- cesium lithium gallium chloride Cs₂LiGaCl₆ (No. 166): MACE-MPA-0 (machine-learned potential) cell volume V (hexagonal axes, Z = 6) 1688 Å³
- Hf₄Zr₂C₃O₂ (No. 5): DFT (PBEsol) cell volume V 288.2 Å³, number of atoms in the cell 22
- sodium peroxide (No. 189): MACE-MPA-0 (machine-learned potential) cell volume V (12 atoms) 159.5 Å³
- Ba-Pd-In compound BaPdIn (No. 12): DFT (r2SCAN) cell volume V 353.3 Å³, number of formula units Z 4
- Mg9W12(OH)2S24I4Cl12 (P3): DFT (r2SCAN) cell volume V 1494 Å³, number of atoms in the cell 65
- ScMgPd (I4mm): DFT (r2SCAN) cell volume V (6 atoms) 113.9 Å³
- hafnium manganese hydride HfMn₂H₂ (No. 82): DFT (r2SCAN) cell volume V (Z = 4) 214.2 Å³
- SiGe (R-3m): DFT (PBEsol) cell volume V (hexagonal axes) 255.3 Å³, number of formula units Z 6
- NaAcS2 (I41/amd): DFT (r2SCAN) cell volume V 444.3 Å³, number of formula units Z 4
- Ca-Pt-In-Sn compound CaPt₄In₂Sn (No. 166): SOGGA cell volume V (hexagonal axes, Z = 3) 432.9 Å³, volume per atom 18.04 Å³
- yttrium cobalt hydride YCoH₆ (No. 166): DFT (r2SCAN) cell volume V (hexagonal axes, 24 atoms) 176.4 Å³
- protactinium beryllium germanide PaBeGe (No. 194): DFT (PBEsol) cell volume V 103.8 Å³, number of formula units Z 2
- C₈H₂₄N₄O₂₀P₄ (No. 2): r²SCAN+rVV10 cell volume V 541.8 Å³, number of atoms in the cell 60, volume per atom 9.030 Å³
- barium calcium titanium oxide BaCaTi₂O₆ (No. 44): DFT (PBEsol) cell volume V (20 atoms) 245.0 Å³
- lithium radium chloride LiRaCl₃ (No. 167): DFT (r2SCAN) cell volume V (hexagonal axes) 731.4 Å³, number of atoms in the cell 30
- Ca-Pt-Cd compound Ca₃Pt₄Cd₈ (No. 225): DFT (r2SCAN) cell volume V (120 atoms) 2483 Å³